First-principles data

With r2SCAN, we obtain for Fe₃Mn₂B₂ (space group I4₁/amd) an in-plane strain for the best match to the MgO(001) substrate without symmetry breaking of 2.5 %, an area of the smallest interface cell matching the MgO(001) substrate to within 2% of 141 Å², a misfit strain ε on the MgO(001) substrate (optimal simple match with symmetry preserved) of 2.5 % and an epitaxial strain on MgO(001) (best simple match) of 2.5 %.